[r2SCAN] Ni₄ZnSi [C2/m]: interband ε2 (3 eV) = 7.9, interband ε2 (5 eV) = 7.0
[r2SCAN] NbCrB₂ [Amm2]: interband ε2 (3 eV) = 17, interband ε2 (5 eV) = 14